tricopper silicide [I4/mmm] was studied in r²SCAN, where its permittivity at 633 nm (ε1) equals -14 and its permittivity at 633 nm (ε2) equals 9.1.
Within r²SCAN, ScIrPdAl [F-43m] is found to have a permittivity at 633 nm (ε1) of -2.7 and a permittivity at 633 nm (ε2) of 9.3.
Within r²SCAN, ScZrAgIn [F-43m] is found to have a permittivity at 633 nm (ε1) of 0.85 and a permittivity at 633 nm (ε2) of 14.
SrMgBi2 [P4/nmm] was studied in r2SCAN+rVV10, where its permittivity at 633 nm (ε1) equals 9.0 and its permittivity at 633 nm (ε2) equals 4.1.
Within r²SCAN, Cu8Au4In [Pmm2] is found to have a permittivity at 633 nm (ε1) of -12 and a permittivity at 633 nm (ε2) of 14.
Within r²SCAN, Hf2PdAl [P4/nmm] is found to have a permittivity at 633 nm (ε1) of -2.4 and a permittivity at 633 nm (ε2) of 19.
La6Cu5Al [Cmmm] was studied in r²SCAN, where its permittivity at 633 nm (ε1) equals -3.5 and its permittivity at 633 nm (ε2) equals 18.
Within r²SCAN, Ca2RhIr3Ge4 [P-4m2] is found to have a permittivity at 633 nm (ε1) of -7.2 and a permittivity at 633 nm (ε2) of 16.
Within r²SCAN, Zr2NiIr [P2_1/m] is found to have a permittivity at 633 nm (ε1) of -0.60 and a permittivity at 633 nm (ε2) of 23.
Within r²SCAN, ordered GeSe0.8S0.2 [C2/m] is found to have a permittivity at 633 nm (ε1) of 21 and a permittivity at 633 nm (ε2) of 59.
Mg2Pd2In [P4/mbm] was studied in r²SCAN, where its permittivity at 633 nm (ε1) equals -15 and its permittivity at 633 nm (ε2) equals 11.
Within r²SCAN, YbAlB4 [Pbam] is found to have a permittivity at 633 nm (ε1) of 0.59 and a permittivity at 633 nm (ε2) of 11.